Formula & Symmetry & Theory & Average altermagnetic spin splitting (HSE06) [eV] \\
\hline
CrSbO$_4$ & I4$_1$md & a study of an altermagnet's splitting in HSE06 (with r2SCAN+U's k-mesh correction) & 0.082 \\
LaCrSe$_3$ & Pnma & a test of r2SCAN's magnetic order (no splitting calculated) & 0.000 \\